Compound	Space group	Theory	Remark	net magnetization [μB/atom]	experiment
Sc4C2S	Cmcm, orthorhombic	r²SCAN	-	0.00	-
Y2RuO6	P21/c, monoclinic	r²SCAN	-	0.00	-
Sc3CrO6	R-3, rhombohedral	r²SCAN	the magnetic order is undecided	0.00	-
NiCr2O4	Imma	r2SCAN+U	the magnetic order is undecided	0.00	NiCr2O4 (spinel): saturation moment per atom 0.0471 μB (4.2 K, at 10 kOe)